{"formula": "tetragonal ZnAg2SiTe4", "sg": "I-42m", "case": "conduction electrons", "xc": "r²SCAN+SOC", "remark": "The undoped crystal's own electrons and holes change the coefficient by 10 μV/K or more up to 10¹⁸ per cm³ at 600 K and up to 10¹⁹ at 900 K, and the second set's often at heavier doping and lower temperature too. Those values hang on the gap, and on giving electrons and holes the same relaxation time. r2SCAN usually makes a gap too narrow. HSE06 gives these bands a gap of 0.75 eV", "maximum PF/τ at room temperature with a Seebeck coefficient of at least 100 μV/K in magnitude [×10¹⁰ W/(m K² s)]": 4.2, "maximum PF/τ at 600 K with a Seebeck coefficient of at least 100 μV/K in magnitude [×10¹⁰ W/(m K² s)]": 14, "maximum PF/τ at 900 K with a Seebeck coefficient of at least 100 μV/K in magnitude [×10¹⁰ W/(m K² s)]": 31}
{"formula": "cubic La-Au-Bi compound La3Au3Bi4", "sg": "I-43d", "case": "conduction electrons", "xc": "r²SCAN+SOC", "remark": "The undoped crystal's own electrons and holes change the coefficient by 10 μV/K or more up to 10¹⁹ per cm³ at 600 K and up to 10²⁰ at 900 K, and the second set's often at heavier doping and lower temperature too. Those values hang on the gap, and on giving electrons and holes the same relaxation time. r2SCAN usually makes a gap too narrow. HSE06 gives these bands a gap of 0.49 eV", "maximum PF/τ at room temperature with a Seebeck coefficient of at least 100 μV/K in magnitude [×10¹⁰ W/(m K² s)]": 12}
{"formula": "BiMgO3", "sg": "Pnma", "case": "electrons", "xc": "r²SCAN+SOC", "remark": "The undoped crystal's own electrons and holes change the coefficient by 10 μV/K or more up to 10²¹ per cm³ at 300 K, up to 10²¹ at 600 K and up to 10²¹ at 900 K, and the second set's often at heavier doping and lower temperature too. Those values, of which some even have their sign reversed, hang on the overlap, and on giving electrons and holes the same relaxation time. r2SCAN can close a real gap. HSE06 gives these bands no gap", "maximum PF/τ at room temperature [×10¹⁰ W/(m K² s)]": 8.0, "maximum PF/τ at 600 K [×10¹⁰ W/(m K² s)]": 2.3, "maximum PF/τ at 900 K [×10¹⁰ W/(m K² s)]": 0.20}
{"formula": "trigonal calcium aluminum germanide CaAl2Ge2", "sg": "P-3m1", "case": "conduction electrons", "xc": "HSE06+SOC", "maximum PF/τ at 600 K with a Seebeck coefficient of at least 100 μV/K in magnitude [×10¹⁰ W/(m K² s)]": 37, "maximum PF/τ at 900 K with a Seebeck coefficient of at least 100 μV/K in magnitude [×10¹⁰ W/(m K² s)]": 70}
{"formula": "orthorhombic IrSbS", "sg": "Pca2_1", "case": "mobile holes (h⁺)", "xc": "r²SCAN+SOC", "remark": "The undoped crystal's own electrons and holes change the coefficient by 10 μV/K or more up to 10¹⁸ per cm³ at 900 K, and the second set's often at heavier doping and lower temperature too. Those values hang on the gap, and on giving electrons and holes the same relaxation time. r2SCAN usually makes a gap too narrow. HSE06 gives these bands a gap of 1.79 eV", "maximum PF/τ at room temperature [×10¹⁰ W/(m K² s)]": 24, "maximum PF/τ at 600 K [×10¹⁰ W/(m K² s)]": 42, "maximum PF/τ at 900 K [×10¹⁰ W/(m K² s)]": 50}
{"formula": "ThFe4P12", "sg": "Im-3", "case": "holes", "xc": "HSE06+SOC", "maximum PF/τ at room temperature [×10¹⁰ W/(m K² s)]": 2.0, "maximum PF/τ at 600 K [×10¹⁰ W/(m K² s)]": 5.8, "maximum PF/τ at 900 K [×10¹⁰ W/(m K² s)]": 12}
{"formula": "rhombohedral AgBS2", "sg": "R3c", "case": "mobile holes (h⁺)", "xc": "HSE06+SOC", "maximum PF/τ at room temperature [×10¹⁰ W/(m K² s)]": 6.4, "maximum PF/τ at 600 K [×10¹⁰ W/(m K² s)]": 13, "maximum PF/τ at 900 K [×10¹⁰ W/(m K² s)]": 16}
{"formula": "CaSnSiO5", "sg": "C2/c", "case": "holes", "xc": "HSE06+SOC", "maximum PF/τ at room temperature [×10¹⁰ W/(m K² s)]": 15, "maximum PF/τ at 600 K [×10¹⁰ W/(m K² s)]": 22, "maximum PF/τ at 900 K [×10¹⁰ W/(m K² s)]": 24}